Computed values

BaGa$_3$ [P6$_3$/mmc, no. 194] | r²SCAN | L* value: 79 | a* value: -1 | yellowness (b*): 0.00 | chroma (C*$_{ab}$): 1